First-principles data

CuAu-type NbIr(100) grown on hexagonal MoTe2(0001) by r2SCAN+rVV10 -> minimum atom–atom distance between film and substrate 2.55 Å, interface dipole Δ 0.356 eV
tetragonal Mn2Au(110) grown on hexagonal CuI(10-10) by r2SCAN+rVV10 -> minimum atom–atom distance between film and substrate 2.48 Å, interface dipole Δ 0.286 eV
rhombohedral Bi4Se3(0001) grown on hexagonal ZnS(0001)A [4H polytype] by r2SCAN+rVV10 -> minimum atom–atom distance between film and substrate 2.46 Å, interface dipole Δ 0.38 eV
hexagonal HfB2(10-11) grown on cubic KHgF3(110) by r2SCAN+rVV10 -> minimum atom–atom distance between film and substrate 1.98 Å, interface dipole Δ -0.18 eV